Computed values

- Ti3Ni2Si4 [C2/m]: r²SCAN (remark: metallic, and in good metals electrons carry most of the heat) Pugh's ratio B/G 2.27, vl 7.17 km/s, transverse elastic wave velocity vt 3.78 km/s, average sound velocity 4.23 km/s, θ_Debye 528 K, minimum lattice thermal conductivity 1.4 W/m-K
- kyanite (Al2SiO5) [P-1], B on Si's site, site 2i at 0.21 0.7 0.07: HSE (remark: further charges may be stable) donor level (+/0) above Ev 0.69 eV, donor level (+/0) below Ec 7.03 eV, acceptor level (0/−) above Ev 1.49 eV, acceptor level (0/−) below Ec 6.23 eV
- MoGaGe [#153]: r²SCAN atomic volume 15.0 A^3/atom
- La3Mg3AuTl2 [#189]: r²SCAN density of states at the Fermi level 0.94 per eV per atom
- Ca2BiF [#14], conduction-band electrons: r2SCAN with spin–orbit coupling (remark: The undoped crystal's own electrons and holes change the coefficient by 10 μV/K or more up to 10¹⁸ per cm³ at 900 K, and the second set's often at heavier doping and lower temperature too. Those values hang on the gap, and on giving electrons and holes the same relaxation time. r2SCAN usually makes a gap too narrow) thermopower at 900 K for a doping level of 1e+18 cm⁻³ -643 uV/K, thermopower at 900 K for a doping level of 1e+19 cm⁻³ -481 uV/K, thermopower at 900 K for a doping level of 1e+20 cm⁻³ -292 uV/K, thermopower at 900 K for a doping level of 1e+21 cm⁻³ -142 uV/K
- KNpO3 [#62]: r²SCAN hole eff. mass (a direction) 8.8 mₑ, effective hole mass parallel to b 11 mₑ, c-axis hole mass mh,c 17 mₑ
- Cs2NaAcI6 [#225]: HSE calculated smallest direct band-gap energy Eg,dir 4.65 eV, bandgap calculated with spin–orbit coupling (SOC) 4.39 eV, calculated direct band gap with SOC 4.39 eV
- TiNb(PO4)3 [R3c]: r²SCAN formation energy from the elements -2.71 eV/atom
- La2ZnO4 [#62]: HSEsol calculated energy gap 4.30 eV
- MgNi2Sn2(011) surface [#59], non-spin-polarized: r²SCAN E_vac − EF 3.87 eV
- Mn2(PO4)3 [#148]: r2SCAN+U total magnetic moment per atom 0.06 Bohr magnetons per atom
- Mg2FeNbO6 [#146]: r2SCAN+U shifted to the HSE06 gap energy at which direct absorption first reaches 1 per micrometre 4.11 eV, calculated absorption threshold measured from the band-gap energy 0.18 eV, energy at which direct absorption first reaches 10 per micrometre 4.19 eV, 589 nm absorption coefficient due to k-conserving transitions 0.00 per μm, ideal solar cell efficiency for a 0.5 μm thick absorber with direct absorption only 0.0 %
- tetragonal strontium hafnate [#140], Hf monovacancy (V_{Hf}): r2SCAN with HSE06 band edges (remark: The perfect crystal gains by a distortion that a defect or a carrier set off in another calculation, so it is probably unstable at 0 K, and these numbers are for the undistorted form) zero-phonon line (ZPL) for electron capture at q = 0 3.86 eV, reorganisation energy λ for electron capture by a centre of charge 0 3.45 eV
- CsPbAs [#160]: r2SCAN with spin–orbit coupling VB spin splitting 140 meV, conduction-band spin splitting 340 meV, conduction-band spin-splitting coefficient α 2.2 eV Å
- tantalum pentoxide [#8], N-on-O substitution (N_{O}), position 2a, x/a = 0.32, y/b = 0, z/c = 0.16: r2SCAN with HSE06 band edges (remark: further charges may be stable) transition level (3+/+) above Ev 1.80 eV, transition level (3+/+) below Ec 2.83 eV, transition level (+/−) above Ev 2.01 eV, transition level (+/−) below Ec 2.63 eV
- amorphous Zn63In37 oxide: r2SCAN+rVV10 (remark: a learned potential made the glass) specific heat capacity in the harmonic approximation at 100 K 0.205 kJ/(kg K), specific heat capacity in the harmonic approximation at 150 K 0.289 kJ/(kg K), specific heat capacity in the harmonic approximation at 200 K 0.352 kJ/(kg K), specific heat capacity in the harmonic approximation at 250 K 0.397 kJ/(kg K), specific heat capacity in the harmonic approximation at 300 K 0.428 kJ/(kg K), specific heat capacity in the harmonic approximation at 400 K 0.467 kJ/(kg K)
- CsLuSi4Te10 [#82]: HSE calculated smallest direct band-gap energy Eg,dir 2.40 eV, bandgap calculated with spin–orbit coupling (SOC) 2.39 eV
- cubic BAs [F-43m], interstitial H: r2SCAN with HSE06 band edges zero-phonon line energy E_ZPL for capture of a hole by the defect with charge -1 1.09 eV, structural relaxation energy after a defect of charge -1 captures a hole 0.54 eV, luminescence band maximum for radiative capture of a hole by the defect with charge -1 0.55 eV, free-to-bound emission linewidth at 300 K (hole capture in charge state -1) 0.41 eV
- gadolinium niobate(110) surface [#15], 4.8 Å thick film: GGA-PBEsol CBM depth below vacuum 2.98 eV
- FeCuSb [#129], neutral Fe monovacancy (V_{Fe}), iron-rich environment: r²SCAN unrelaxed defect formation energy 0.74 eV, ΔM_tot -2.2 μ_B
- GaAlSb2 [#160]: AMSET without the carriers' screening of phonons (r2SCAN's bands fitted to HSE06's, with spin-orbit coupling) Seebeck coefficient calculated with AMSET at 900 K and an electron concentration of 10¹⁹ cm⁻³ -231 uV/K, 1/τ_POP (electrons, pure crystal, 900 K) 13.6 per ps, fraction of electron scattering due to polar phonons in the pure crystal at 900 K 74 %, electrical conductivity at an electron concentration of 10¹⁹ cm⁻³ and 900 K (AMSET) 516 S/cm
- Rb2MoOCl5 [#107], biaxially strained by +2% in the (110) plane, cell otherwise fixed: OFR2 (remark: doubtful) average electron effective mass 2.14 mₑ
- TiIrZnAl [F-43m]: r²SCAN nearest-neighbour Ir–Al distance 2.65 angstrom, nearest-neighbour Ti–Ir distance 2.65 angstrom, nearest-neighbour Ti–Zn distance 2.65 angstrom
- sillenite bismuth silicon oxide: HSE formation energy from the elements -1.29 eV/atom